Task: estimate the MACE-MPA-0 (machine-learned potential) result for Sr2NbO4 in I4/mmm.
Answer: elastic constant C44 41.12 GPa, Poisson's ratio (Hill average) 0.311, longitudinal speed of sound in a polycrystal 5.947 km/s, transverse speed of sound in a polycrystal 3.115 km/s and elastic Debye temperature 420.6 K